Crystal  Symmetry  Functional  Result
YTaReZn  F-43m  PBEsol  conventional cell volume (16 atoms) 284.1 Å³
L11 AgPt  R3̄m, No. 166  PBEsol  conventional cell volume (hexagonal axes) 93.69 Å³; number of atoms in the cell 6; volume per atom 15.61 Å³